DFT results

rev-vdW-DF2 run on MoTeSe (P-3m1) finished: M_tot = 0.00 μB per formula unit
r2SCAN+rVV10 run on Al4As2Se3 (Imm2) finished: M_tot = 0.00 μB per formula unit
r²SCAN run on Sc6OsCu5 (Immm) finished: M_tot = 0.00 μB per formula unit
r²SCAN run on CdCoGaO4 (Pnma) finished: M_tot = 0.00 μB per formula unit
r²SCAN run on TiAlGe (Cmcm) finished: M_tot = 0.00 μB per formula unit
r2SCAN+U run on Ni2InGaO5 (P-1) finished: M_tot = 0.50 μB per formula unit
r2SCAN+rVV10 run on CsZn2PuBr8 (R-3) finished: M_tot = 5.00 μB per formula unit
PBE run on YNiAl4 (Cmcm) finished: M_tot = 0.00 μB per formula unit